Computed values

r²SCAN+U run on CrHfTaO6 (P42nm) finished: energy above hull = 23 meV/atom, density = 8.19 g/cm³, formation energy with spin-orbit coupling = -3.191 eV/atom
r²SCAN+rVV10 run on C14H14CuN2O6 (P-1) finished: energy above hull = 227 meV/atom, cohesive energy = 4.97 eV/atom, density = 1.70 g/cm³
r²SCAN+U run on layered lithium iron(III) oxide (#166) finished: energy above hull = 27 meV/atom, density = 4.30 g/cm³; vs experimental value: LiFeO2 (cubic, Fm-3m): density = 4.368 g/cm³ (single crystal)
r²SCAN+U run on Ba3MnTi2O8 (#164) finished: energy above hull = 25 meV/atom, density = 5.16 g/cm³
r²SCAN+rVV10 run on Cs2LiTlCl6 (#225) finished: energy above hull = 0.0 meV/atom, cohesive energy = 3.16 eV/atom, density = 4.16 g/cm³, formation energy with spin-orbit coupling = -1.814 eV/atom
r2SCAN run on CsNa3Li12Ge4O16 (#87) finished: energy above hull = 1 meV/atom, cohesive energy = 4.41 eV/atom, density = 3.44 g/cm³
r2SCAN run on K2BaBe2F8 (#166) finished: energy above hull = 0.0 meV/atom, cohesive energy = 5.02 eV/atom, density = 3.58 g/cm³
r2SCAN run on NH4LaCl4 (#88) finished: energy above hull = 20 meV/atom, cohesive energy = 3.82 eV/atom, density = 2.78 g/cm³
r²SCAN+U run on KFe(SO5)(SO4) (#11) finished: energy above hull = 124 meV/atom, density = 2.74 g/cm³
r²SCAN+rVV10 run on EuSnS2 (#14) finished: energy above hull = 21 meV/atom, cohesive energy = 4.49 eV/atom, density = 5.61 g/cm³, formation energy with spin-orbit coupling = -1.480 eV/atom
r²SCAN+rVV10 run on Lu2CBr2 (#166) finished: energy above hull = 0.0 meV/atom, cohesive energy = 5.52 eV/atom, density = 7.90 g/cm³
r²SCAN+rVV10 run on C8H8Cl2O4S (#2) finished: energy above hull = 295 meV/atom, cohesive energy = 4.60 eV/atom, density = 1.80 g/cm³
r2SCAN run on Cs3AuPb4 (#59) finished: energy above hull = 0.0 meV/atom, cohesive energy = 2.49 eV/atom, density = 6.47 g/cm³, formation energy with spin-orbit coupling = -0.413 eV/atom
r2SCAN run on K2(PF6)Br (#12) finished: energy above hull = 22 meV/atom, cohesive energy = 3.96 eV/atom, density = 2.73 g/cm³
r²SCAN+U run on huntite-type CeFe3(BO3)4 finished: energy above hull = 11 meV/atom, density = 4.40 g/cm³
r²SCAN+U run on VP2O7 (P21/c) finished: energy above hull = 0.0 meV/atom, density = 2.98 g/cm³
r2SCAN run on PmAlH6 (R-3m) (remark: 4f levels left out) finished: energy above hull = 0.0 meV/atom, density = 4.09 g/cm³
r²SCAN+rVV10 run on BiBrCl4 (#15) finished: energy above hull = 56 meV/atom, cohesive energy = 2.35 eV/atom, density = 3.72 g/cm³, formation energy with spin-orbit coupling = -0.736 eV/atom
r²SCAN+rVV10 run on SrICl (#11) finished: energy above hull = 64 meV/atom, cohesive energy = 3.98 eV/atom, density = 3.74 g/cm³, formation energy with spin-orbit coupling = -2.398 eV/atom; vs experimental value: SrICl (phase not stated): density = 4.1 g/cm³ (Eu2+-doped)
r2SCAN run on Li2ZnCl4 (Fd-3m) finished: energy above hull = 0.0 meV/atom, cohesive energy = 3.18 eV/atom, density = 2.67 g/cm³
r2SCAN run on Hg3CdF8 (#221) finished: energy above hull = 2 meV/atom, cohesive energy = 2.62 eV/atom, density = 8.61 g/cm³, formation energy with spin-orbit coupling = -1.814 eV/atom
r2SCAN run on Tl2MgPu3O12 (#12) finished: energy above hull = 103 meV/atom, cohesive energy = 5.00 eV/atom, density = 7.30 g/cm³, formation energy with spin-orbit coupling = -2.308 eV/atom
r2SCAN run on NaSr2CmTi4O12 (#111) (remark: One compound that might be among its lowest competing phases, Na9Sr2Cm9Ti20O60 (structure by analogy, space group Pm, with 100 atoms in its primitive cell), went uncalculated, so the energy above the hull may be too low) finished: energy above hull = 16 meV/atom
r2SCAN run on SrLa2HfO6 (#146) finished: energy above hull = 75 meV/atom, cohesive energy = 6.90 eV/atom, density = 6.69 g/cm³, formation energy with spin-orbit coupling = -3.592 eV/atom
r²SCAN+rVV10 run on Ba2Ag2S3 (C2/m) finished: energy above hull = 44 meV/atom, cohesive energy = 4.28 eV/atom, density = 5.55 g/cm³
r2SCAN run on Fr3ThF7 (Cm) finished: energy above hull = 4 meV/atom, density = 5.90 g/cm³, formation energy with spin-orbit coupling = -3.622 eV/atom
r2SCAN run on Na2Ni2NpS4 (#12) finished: energy above hull = 69 meV/atom, cohesive energy = 4.29 eV/atom, density = 5.00 g/cm³, formation energy with spin-orbit coupling = -1.208 eV/atom
r2SCAN run on MgAl2SiN4 (#121) finished: energy above hull = 43 meV/atom, cohesive energy = 5.55 eV/atom, density = 3.21 g/cm³
r²SCAN+rVV10 run on K2VSe2S (#2) finished: energy above hull = 2 meV/atom, cohesive energy = 3.84 eV/atom, density = 3.05 g/cm³
r²SCAN+rVV10 run on Tl3PmEr2Se6 (#12) (remark: 4f levels left out) finished: energy above hull = 3 meV/atom, density = 7.58 g/cm³, formation energy with spin-orbit coupling = -1.561 eV/atom
r²SCAN+U run on ZnV2O4 (#1) finished: energy above hull = 102 meV/atom, density = 5.11 g/cm³; vs experimental value: ZnV2O4 (spinel, Fd-3m): density = 5.17 g/cm³ (X-ray density)
r2SCAN run on TlTm2CuS4 (#63) (remark: 4f levels left out) finished: energy above hull = 0.0 meV/atom, density = 6.86 g/cm³, formation energy with spin-orbit coupling = -1.665 eV/atom